{"compound": "hexagonal Nb3Te4 (11-20)/trigonal SnS2 (0001) interface", "method": "r2SCAN+rVV10", "shortest interatomic distance across the interface [Å]": 2.28, "interfacial dipole [eV]": -0.912}
{"compound": "CaCuScSeS2", "space_group": "Cmcm", "method": "r2SCAN", "energy separation between the two highest valence bands [eV]": 0.00}
{"compound": "Mg2MnTe3", "space_group": "Cc", "system": "at 300 K", "method": "r2SCAN+rVV10", "upper cut-off frequency enclosing 50% of the integrated spectral thermal conductivity κ(ω) [1/cm]": 30, "upper cut-off frequency enclosing 90% of the integrated spectral thermal conductivity κ(ω) [1/cm]": 63}
{"compound": "Ti2CrLi2S6", "space_group": "C2/m", "method": "r2SCAN", "CBM effective mass [m₀]": 1.60}
{"compound": "Sc3MnNi8", "space_group": "R3m", "method": "PBEsol+DMFT at 600 K with a fixed double counting", "spectral weight on magnetic ions normalised to the total at the poorer edge of the DMFT energy gap, assigned 0 if there is no gap or a broad band sets it [%]": 0.00}
{"compound": "Pd9Mg2Y", "space_group": "R-3m", "method": "r2SCAN", "small-sphere absorption in water over the 400–700 nm range [μm²/μm³]": 19, "small-sphere absorption in water over the 700–1350 nm range [μm²/μm³]": 4.4}
{"compound": "ordered Mg0.8Zn0.2O", "space_group": "R-3m", "method": "r2SCAN", "min. optical phonon freq. at Γ (imag. as negative) [1/cm]": 112.8, "mean high-frequency relative permittivity": 3.269, "isotropically averaged refractive index n(λ → ∞)": 1.808, "n_e − n_o": -0.014}
{"compound": "Bi6HfO16P2", "space_group": "C2", "system": "interstitial Bi, in the growth regime where the defect forms most readily", "method": "r2SCAN with HSE06 band edges", "midgap formation energy [eV]": 2.48}
{"compound": "Sr3Si2As4", "space_group": "C2/c", "system": "at 600 K", "method": "r2SCAN+rVV10", "median mean free path of heat-carrying phonons [nm]": 17, "median v_g of heat-carrying phonons [km s⁻¹]": 2.3, "median phonon lifetime (heat-carrying modes) [ps]": 5.7}
{"compound": "CaGaSb2", "space_group": "Cm", "method": "r2SCAN", "volume per atom [Å³ per atom]": 29.6}
{"compound": "Co3MnTi2", "space_group": "P63/mmc", "method": "r2SCAN", "Curie temperature (Tc) [K]": 726, "mean-field transition temperature T_MF [K]": 973, "Weiss constant θ [K]": 917, "energy span of the magnon dispersion [meV]": 806}
{"compound": "Ti3C", "space_group": "Immm", "method": "MS1", "ΔH_f [eV atom⁻¹]": -0.45}
{"compound": "(101) Os2RuTe6 surface", "space_group": "Pbca", "method": "r2SCAN+rVV10", "γ_surf [J m⁻²]": 1.50}
{"compound": "InAlPAs", "space_group": "Pmm2", "system": "+3% uniaxial strain along [001]", "method": "PBEsol", "remark": "doubtful", "low-frequency dielectric constant": 13.5}
{"compound": "Fr5PaO5", "space_group": "C2/m", "method": "r2SCAN+rVV10", "ΔE_hull [meV atom⁻¹]": 0.0, "crystallographic density D_x [g/cm3]": 8.17, "E_form (SOC) [eV atom⁻¹]": -2.158}
{"compound": "1T-Nb2CS2", "space_group": "P-3m1", "method": "r2SCAN", "high-energy cut-off of the phonon spectrum [meV]": 74}